Calculated properties

r2SCAN + SOC run on tetragonal Mn2CuGa4 (I4/mmm, #139) finished: spin contribution to the magnetization = 0.68 T